Computed values

## tetragonal BeSnGe<sub>2</sub>P<sub>4</sub> [I-4]
PBEsol results
volume of the conventional unit cell: 325.7 Å³
number of formula units Z: 2
volume per atom: 20.36 Å³

## cubic CaF<sub>2</sub> [Fm-3m]
HSE06 results
volume of the conventional unit cell: 164.3 Å³
number of atoms in the cell: 12

## rock-salt VN [Fm-3m]
r2SCAN results
volume of the conventional unit cell (Z = 4): 69.64 Å³

## cubic NbRuSi [F-43m]
PBEsol results
volume of the conventional unit cell (Z = 4): 200.8 Å³

## trigonal ZrTaSnSe<sub>6</sub> [P3m1]
optB88-vdW results
volume of the conventional unit cell: 229.5 Å³
number of formula units Z: 1

## trigonal TiNb<sub>3</sub>S<sub>8</sub> [P-3m1]
GFN1-xTB (tight binding) results
remark: doubtful: it relaxed to a cell whose proportions differ from the given one's by over 8%
volume of the conventional unit cell: 186.3 Å³
number of formula units Z: 1

## monoclinic Ag<sub>5</sub>Cu<sub>3</sub>HP<sub>4</sub>O<sub>16</sub> [C2/c]
r2SCAN results
volume of the conventional unit cell: 1378 Å³
number of atoms in the cell: 116
volume per atom: 11.88 Å³

## hexagonal TaRu<sub>5</sub> [P-62m]
LDA results
volume of the conventional unit cell (Z = 1): 82.44 Å³

## MgCdS2 [I-42d]
PBEsol results
volume of the conventional unit cell: 377.1 Å³
number of formula units Z: 4

## hexagonal Gd<sub>3</sub>Ni<sub>7</sub>B<sub>2</sub> [P6<sub>3</sub>/mmc]
PBE+U results
volume of the conventional unit cell (24 atoms): 325.9 Å³

## brucite MgH<sub>2</sub>O<sub>2</sub> [P-3m1]
rev-vdW-DF2 results
volume of the conventional unit cell: 40.10 Å³
number of formula units Z: 1

## rhombohedral MgHgTe<sub>2</sub> [R3m]
r2SCAN results
volume of the conventional unit cell (hexagonal axes): 415.4 Å³
number of formula units Z: 3

## CuAu-ordered CuInS<sub>2</sub>
vdW-DF2 results
volume of the conventional unit cell: 95.19 Å³
number of formula units Z: 1

## monoclinic CoWI<sub>5</sub> [C2/m]
r2SCAN+U+rVV10 results
volume of the conventional unit cell: 1062 Å³
number of formula units Z: 4

## rhombohedral ordered Sn<sub>0.6</sub>Si<sub>0.2</sub>Ge<sub>0.2</sub> [R3m]
PBEsol results
volume of the conventional unit cell (hexagonal axes, 30 atoms): 874.4 Å³

## cubic SrTiIrGa [F-43m]
MACE-MPA-0 (machine-learned potential) results
volume of the conventional unit cell: 290.2 Å³
number of atoms in the cell: 16

## trigonal LiLuAg<sub>2</sub>P<sub>2</sub> [P-3m1]
r2SCAN results
volume of the conventional unit cell (Z = 1): 102.7 Å³

## cubic Li<sub>6</sub>MgI<sub>8</sub> [Fm-3m]
PET-MAD-S 1.6 (machine-learned potential) results
volume of the conventional unit cell (Z = 4): 1721 Å³

## hexagonal MgCd<sub>5</sub> [P-62m]
PBEsol results
volume of the conventional unit cell (6 atoms): 123.9 Å³

## tetragonal AgLiCdSiS<sub>4</sub> [I-4]
BLYP results
volume of the conventional unit cell (16 atoms): 373.6 Å³

## CoNiIn12 [I4/mmm]
r2SCAN results
volume of the conventional unit cell: 648.9 Å³
number of formula units Z: 2

## cubic NaSrTiNbO<sub>6</sub> [F-43m]
MACE-MPA-0 (machine-learned potential) results
volume of the conventional unit cell: 503.2 Å³
number of atoms in the cell: 40

## monoclinic Al<sub>3</sub>PAsSb [Cm]
r2SCAN results
volume of the conventional unit cell: 288.3 Å³
number of atoms in the cell: 12

## monoclinic Ga<sub>2</sub>Mo<sub>3</sub>O<sub>12</sub> [P2<sub>1</sub>/c]
r2SCAN+U results
volume of the conventional unit cell (Z = 4): 1062 Å³
volume per atom: 15.62 Å³

## GaAl4As4Sb [C2]
PBEsol results
volume of the conventional unit cell: 480.6 Å³
number of formula units Z: 2
volume per atom: 24.03 Å³

## triclinic Pb<sub>2</sub>SSe [P-1]
PBEsol results
remark: doubtful: it relaxed to a cell whose proportions differ from the given one's by over 8%
volume of the conventional unit cell: 107.7 Å³
number of formula units Z: 1

## Heusler ScCu<sub>2</sub>In [Fm-3m]
PET-MAD-S 1.6 (machine-learned potential) results
volume of the conventional unit cell: 256.5 Å³
number of formula units Z: 4
volume per atom: 16.03 Å³

## YSc2AlN4 [Cmmm]
PET-OMAD-S+D3(BJ) (machine-learned potential) results
volume of the conventional unit cell: 175.2 Å³
number of atoms in the cell: 16
volume per atom: 10.95 Å³

## CsCl-type InLa
HSE06 results
volume of the conventional unit cell (2 atoms): 61.09 Å³

## Ta3MoS8 [Cm]
r2SCAN+rVV10 results
volume of the conventional unit cell (24 atoms): 459.6 Å³

## orthorhombic NaSi<sub>6</sub> [Cmcm]
r2SCAN results
volume of the conventional unit cell: 533.1 Å³
number of formula units Z: 4

## tetragonal Cs<sub>3</sub>AgC<sub>4</sub> [I-4m2]
PBEsol results
volume of the conventional unit cell: 485.1 Å³
number of formula units Z: 2